DFT results

* cubic Sc2IrPt in Fm-3m: r²SCAN heat of formation -1.19 eV atom⁻¹
* monoclinic KRu2O8 in C2/m: r²SCAN average volume per atom 17.0 Å^3/atom
* cubic BaMoO3, -0.5% [001] uniaxial strain: r²SCAN DOS near EF (about ±0.2 eV) 0.381 states/eV per atom, strain energy 0.142 meV/atom, uniaxial stress (+ tensile, − compressive) -0.922 GPa
* Sc3ZrIn in C2/m: r²SCAN total magnetic moment per atom 0.19 μB/atom